{"compound": "CsIBr6", "space_group": "R-3m", "system": "on the lattice of CsICl6", "method": "PBEsol", "lowest zone-center optical phonon frequency (negative if imaginary) [cm-1]": -29.54}
{"compound": "Ga5P3As2", "space_group": "Cm", "method": "MACE-MPA-0 (machine-learned potential)", "lowest zone-center optical phonon frequency (negative if imaginary) [cm-1]": 75.82}